Simulation summary

Crystal & Space group & System & Functional & Result \\
\hline
vacancy-ordered double perovskite Cs$_{2}$WCl$_{6}$ & - & - & r2SCAN+U+rVV10 & vib. entropy (50 K) 68.4 J/(mol K); vib. entropy (100 K) 157.5 J/(mol K); vib. entropy (200 K) 283.5 J/(mol K); vib. entropy (298 K) 366.3 J/(mol K); vib. entropy (600 K) 519.3 J/(mol K); vib. entropy (1000 K) 632.7 J/(mol K) \\
RuAl$_{2}$ & I4/mmm, No. 139 & (001)-oriented surface, film 4.2 angstroms in thickness & PBEsol+DMFT & Sommerfeld coefficient 10.485 mJ/(mol K²) \\
La$_{2}$YRh$_{4}$Ge$_{3}$ & P$\bar{4}$m2, No. 115 & - & r²SCAN & energy above the convex hull 35 meV per atom; energy of cohesion 5.49 eV atom⁻¹; density of states at the Fermi level 0.49 per eV per atom; unenhanced Sommerfeld coefficient γ 11.7 mJ/(mol K²); D$_{calc}$ 8.35 g/cm3 \\
ScAlB$_{4}$ & Pmmm, No. 47 & - & GGA-PBEsol & average linear CTE at 300 K 7.305 ppm/°C; mode-averaged Grüneisen parameter at T = 300 K 1.495; isobaric heat capacity at 300 K 96.30 J/(mol K); absolute entropy at 298.15 K 68.70 J/(mol K) \\
VRh6Sb & P4/mmm & - & r²SCAN & energy above the convex hull 0.0 meV per atom; energy of cohesion 5.34 eV atom⁻¹; density of states at the Fermi level 0.55 per eV per atom; unenhanced Sommerfeld coefficient γ 10.40 mJ/(mol K²); D$_{calc}$ 11.49 g/cm3; energy of formation including the spin-orbit interaction -0.352 eV atom⁻¹ \\
V2Fe3Al & - & (101) film, about 11 Å thick ({310} on the underlying cubic axes), with Co for the outermost Fe & PBEsol+DMFT & Sommerfeld coefficient 15.234 mJ/(mol K²) \\
NiAg$_{2}$CuIn$_{2}$ & P3m1, No. 156 & ε$_{biax}$ = -3% in the (0001) plane & PBEsol+DMFT & Sommerfeld coefficient 4.782 mJ/(mol K²) \\
MoRu & Pm$\bar{3}$m, No. 221 & - & PBEsol+DMFT & Sommerfeld coefficient 15.210 mJ/(mol K²) \\